With r2SCAN, we obtain for Sn-119 Mossbauer data on Eu-Zn-Sn compound EuZn2Sn2 (space group P2_1/m) a mean isomer shift against CaSnO3 or SnO2 of 1.99 mm/s. With r2SCAN, we obtain for the 119Sn Mössbauer spectrum of Cu6Sn5 (space group C2/c) a mean isomer shift against CaSnO3 or SnO2 of 2.07 mm/s. Calculations on Sn-119 Mossbauer data on Ca-Ni-Sn compound CaNiSn2 (space group P2_1/m) with r2SCAN yield a mean isomer shift against CaSnO3 or SnO2 of 1.85 mm/s. Calculations on Sn-119 Mossbauer data on Sc-Ru-Sn compound ScRu3Sn2 (space group P-3m1) with r2SCAN yield a mean isomer shift against CaSnO3 or SnO2 of 1.25 mm/s.